Calculated properties

Crystal; Symmetry; Functional; Result
Zn4FeZr5; P4/mmm; r2SCAN+rVV10; "volume of the unit cell 178.3 Å³; number of formula units Z 1"
Al4Zn; R-3m; r2SCAN; "unit-cell volume (hexagonal axes) 235.1 Å³; number of atoms in the cell 15"